Calculated properties

- WSe6ICl6 (P-1): r2SCAN+U+rVV10 elastic constant (C45) 1.1 GPa, elastic constant (C46) 1.4 GPa, elastic constant (C56) -1.1 GPa
- hexagonal K2SiF6 (P6_3mc): DFT-r2SCAN elastic constant (C11) 54.8 GPa, elastic constant (C12) 21.4 GPa, elastic constant (C13) 18.4 GPa, elastic constant (C33) 48.5 GPa, elastic constant (C44) 14.7 GPa
- zirconium tantalum carbide ZrTa2C3 (Immm): DFT-r2SCAN elastic constant (C44) 185 GPa, elastic constant (C55) 267 GPa, elastic constant (C66) 189 GPa
- intermetallic CoNi9Ga2 (P4/mmm): DFT-r2SCAN elastic constant (C11) 286 GPa, elastic constant (C12) 173 GPa, elastic constant (C13) 166 GPa, elastic constant (C33) 288 GPa, elastic constant (C44) 137 GPa, elastic constant (C66) 143 GPa
- Hf2Ti4TaNb2 (P-1): DFT-r2SCAN elastic constant (C45) -0.3 GPa, elastic constant (C46) -10.9 GPa, elastic constant (C56) 2.9 GPa
- TiMoN2 (Pmmn): DFT-r2SCAN elastic constant (C11) 643 GPa, elastic constant (C12) 169 GPa, elastic constant (C13) 185 GPa, elastic constant (C22) 691 GPa, elastic constant (C23) 155 GPa, elastic constant (C33) 626 GPa
- LaPdAsO (P4/nmm): DFT-r2SCAN elastic constant (C11) 171 GPa, elastic constant (C12) 59.6 GPa, elastic constant (C13) 68.9 GPa, elastic constant (C33) 101 GPa, elastic constant (C44) 37.5 GPa, elastic constant (C66) 49.5 GPa
- TiVGeC (P-6m2): DFT-r2SCAN elastic constant (C11) 284 GPa, elastic constant (C12) 98.6 GPa, elastic constant (C13) 131 GPa, elastic constant (C33) 302 GPa, elastic constant (C44) 150 GPa
- ZnCN3H6I3 (P1): r2SCAN+rVV10 elastic constant (C44) 7.0 GPa, elastic constant (C55) 5.3 GPa, elastic constant (C66) 3.8 GPa, elastic constant (C14) 1.1 GPa, elastic constant (C15) -1.9 GPa, elastic constant (C16) 0.6 GPa
- C4H18Cl6Hg3N2O2S2 (P-1): r2SCAN+rVV10 elastic constant (C44) 7.5 GPa, elastic constant (C55) 14.3 GPa, elastic constant (C66) 10.9 GPa, elastic constant (C14) 0.2 GPa, elastic constant (C15) 3.4 GPa, elastic constant (C16) -1.3 GPa
- PdAsSe4 (P2/m): r2SCAN+rVV10 elastic constant (C46) -3.3 GPa
- silver scandium oxide AgScO2 (P6_3/mmc): DFT-r2SCAN elastic constant (C11) 217 GPa, elastic constant (C12) 69.4 GPa, elastic constant (C13) 84.2 GPa, elastic constant (C33) 355 GPa, elastic constant (C44) 11.1 GPa
- Li(XeF2)3(AsF6) (P21): r2SCAN+rVV10 elastic constant (C46) -1.1 GPa
- NiCoTe4 (P2/m): r2SCAN+rVV10 elastic constant (C46) -9.0 GPa
- C3H9Al3NO14P3 (Cc): r2SCAN+rVV10 elastic constant (C46) -0.9 GPa
- intermetallic IrPdZn6 (Pmm2): DFT-r2SCAN elastic constant (C11) 253 GPa, elastic constant (C12) 89.7 GPa, elastic constant (C13) 104 GPa, elastic constant (C22) 249 GPa, elastic constant (C23) 98.3 GPa, elastic constant (C33) 193 GPa